First-principles data

formula, symmetry, case, method, remark, result
triclinic Sb4Ta2O11, No. 2, -, DFT-PBEsol, doubtful, orientationally averaged effective hole mass (harmonic average) 3.094 m_0
monoclinic Ag2SiTe3, No. 14, -, DFT-PBEsol, doubtful, orientationally averaged effective hole mass (harmonic average) 0.569 m_0
orthorhombic Ga2Al2P3Sb, No. 35, -, DFT-r2SCAN, -, orientationally averaged effective hole mass (harmonic average) 0.241 m_0; largest normal-mode wavenumber at the simulation cell's Brillouin-zone center 412.2 cm-1
orthorhombic CsRbNa2ZrTiO6, No. 38, -, r2SCAN+D3(BJ), doubtful, orientationally averaged effective hole mass (harmonic average) 1.649 m_0
trigonal Pb2MgI6, No. 162, -, r2SCAN+D3(BJ), -, orientationally averaged effective hole mass (harmonic average) 0.646 m_0
hexagonal BaHOBr, No. 186, cell parameters taken from SrHOBr, TASK, doubtful, orientationally averaged effective hole mass (harmonic average) 3.058 m_0
monoclinic BaPdO3, No. 12, -, LMBJ, doubtful, orientationally averaged effective hole mass (harmonic average) 3.107 m_0
rhombohedral Cs2Rb2KCuSb2, No. 166, -, OFR2, doubtful, orientationally averaged effective hole mass (harmonic average) 1.839 m_0